Calculated properties

At the r2SCAN+U+rVV10 level, AuCr2SbO4 (P3) shows a magnetic moment of 0.00 μB per atom. At the r2SCAN + SOC level, Bi3O2S3 (I4/mmm) (remark: The undoped crystal's own electrons and holes change the coefficient by 10 μV/K or more up to 10¹⁹ per cm³ at 300 K, up to 10²⁰ at 600 K and up to 10²¹ at 900 K, and the second set's often at heavier doping and lower temperature too. Those values, of which some even have their sign reversed, hang on the gap, and on giving electrons and holes the same relaxation time. r2SCAN usually makes a gap too narrow. HSE06 gives these bands a gap of 0.36 eV) shows a undoped conductivity over relaxation time (300 K) of 0.86 ×10¹⁸ per Ω m s, a undoped conductivity over relaxation time (600 K) of 4.9 ×10¹⁸ per Ω m s and a undoped conductivity over relaxation time (900 K) of 10 ×10¹⁸ per Ω m s. At the r²SCAN level, Sr3P6O6N8 (P-3) (remark: without LO-TO splitting) shows a highest zone-center phonon of 1234 cm⁻¹. According to HSE06 + SOC, electrons as charge carriers in Ba2InSbS5 (Cmc21) has a Seebeck coefficient at 300 K (doping 1e+18 per cm³) of -558 μV/K, a Seebeck coefficient at 300 K (doping 1e+19 per cm³) of -361 μV/K, a Seebeck coefficient at 300 K (doping 1e+20 per cm³) of -175 μV/K and a Seebeck coefficient at 300 K (doping 1e+21 per cm³) of -29 μV/K. At the r²SCAN level, ZrTi2Zn (P4/mmm) shows a plasma frequency of 2.28 eV, a rms Fermi velocity of 2.33 ×10⁵ m/s, a resistivity times mean free path of 24.6 ×10⁻¹⁶ Ω m², a lowest plasma frequency of 2.25 eV, a highest plasma frequency of 2.35 eV and a resistivity times mean free path along best axis of 24.0 ×10⁻¹⁶ Ω m². At the r²SCAN level, CaEuCu2Sb2 (P-3m1) shows a formation energy of -0.81 eV per atom. At the r²SCAN level, MgAg6Zn5 (Immm) (remark: metallic, and in good metals electrons carry most of the heat) shows a bulk over shear modulus of 3.61, a longitudinal sound speed of 3.95 km/s, a transverse sound speed of 1.78 km/s, a mean sound speed of 2.01 km/s, a Debye temperature of 238 K and a minimum lattice thermal conductivity of 0.66 W/(m K). At the r2SCAN+U level, EuPdIn2 (Cmcm) shows a mean spins with what they induce (Eu) of 7.18 μB.